Calculated properties

With r2SCAN meta-GGA, we obtain for the calcium thulium magnesium sulfide CaTm5MgS8 (space group Cmc21) a polarization contrast in reflectance at 555 nm of 37 points.